Computed values

Calculations on VBi (Pmma) with r2SCAN+rVV10 yield a volume of 23 Å³ per atom.
With r2SCAN+rVV10, we obtain for C13H19N3O2 (P21) a volume of 8 Å³ per atom.
With r2SCAN meta-GGA, we obtain for SnPbCd$_2$K$_4$ (Amm2, no. 38) a volume of 38 Å³ per atom.
With vdW-DF-C09, we obtain for InCu$_2$Ni (P4/mmm, no. 123) a volume of 13 Å³ per atom.
With PET-OMat-S (machine-learned potential), we obtain for Fe$_3$SrBa$_2$O$_9$ (P$\bar{3}$m1, no. 164) a volume of 13 Å³ per atom.
With DFT (PBEsol), we obtain for Rb3RhH6 (Fm-3m) a volume of 16 Å³ per atom.
With rVV10, we obtain for OsF2I2 (Cmmm) a volume of 23 Å³ per atom.
With rVV10, we obtain for Ti3S4Se2 (P3m1) a volume of 21 Å³ per atom.
With r2SCAN meta-GGA, we obtain for Hf$_2$Li$_6$O$_7$ (C2/c, no. 15) a volume of 10 Å³ per atom.
Calculations on Pu$_2$Ba$_2$O$_7$ (Imma, no. 74) with r2SCAN+U yield a volume of 17 Å³ per atom.
Calculations on CsAc(HF2)2F2 (C2/c) with r2SCAN meta-GGA yield a volume of 15 Å³ per atom.
Calculations on MnIr2Be (Fm-3m) with r2SCAN meta-GGA yield a volume of 12 Å³ per atom.